Calculations on tetragonal V2CrRu (space group P4/mmm, No. 123) with r2SCAN yield an ε1 at 633 nm of 18 and an Im(ε) at 633 nm of 37.
Calculations on Ti4NbMn5 (space group P4/mmm) with r2SCAN yield an ε1 at 633 nm of 6.8 and an Im(ε) at 633 nm of 21.
With r2SCAN, we obtain for LiEuAsS3 (space group P21/c) an ε1 at 633 nm of 6.9 and an Im(ε) at 633 nm of 1.1.
Calculations on tetragonal La2PdAl4Ge2 (space group I4/mmm, No. 139) with r2SCAN yield an ε1 at 633 nm of 5.8 and an Im(ε) at 633 nm of 15.
Calculations on trigonal Nb3W2Mo4 (space group P-3m1, No. 164) with r2SCAN yield an ε1 at 633 nm of -3.4 and an Im(ε) at 633 nm of 27.
Calculations on trigonal Rb2LiNiCl6 (space group P-3m1, No. 164) with r²SCAN+U+rVV10 yield an ε1 at 633 nm of 2.5 and an Im(ε) at 633 nm of 0.36.
With r2SCAN, we obtain for hexagonal HoCuAl (space group P-62m, No. 189) an ε1 at 633 nm of -0.92 and an Im(ε) at 633 nm of 18.
With r2SCAN, we obtain for tetragonal LaPdBN (space group P4/nmm, No. 129) an ε1 at 633 nm of -0.99 and an Im(ε) at 633 nm of 4.9.